Computed values

| compound | symmetry | method | electric field gradient (EFG) Vzz at barium nuclei [×10²¹ V/m²] | (Vxx − Vyy)/Vzz at the Ba site | modulus of the barium nuclear quadrupole coupling e²Qq/h [MHz] | frequency of the uppermost Ba NQR line [MHz] | electric field gradient (EFG) Vzz at strontium nuclei [×10²¹ V/m²] | (Vxx − Vyy)/Vzz at the Sr site |
|---|---|---|---|---|---|---|---|---|
| BaSrMgSbAs | Cmc21 | r²SCAN+rVV10 | 9.00 | 0.11 | 51.3 | 25.7 | 5.28 | 0.24 |